Simulation summary

Compound  Space group  Theory  Result
Cl2O2W  Cmcm, No. 63  LDA  volume of the conventional unit cell (20 atoms) 387.4 Å³; volume per atom 19.37 Å³
ordered In0.2Al0.8P0.2As0.8  Cm, No. 8  r2SCAN  conventional cell volume (20 atoms) 467.4 Å³; volume per atom 23.37 Å³